First-principles data

With r²SCAN+U, scaled to measurement, we obtain for CaHfO3 in R-3 a r²SCAN+U emission energy E_em of Mn²⁺ of 2.18 eV. With r²SCAN+U, scaled to measurement, we obtain for dolomite CaMg(CO3)2 in R-3 a r²SCAN+U emission energy E_em of Mn²⁺ of 1.82 eV.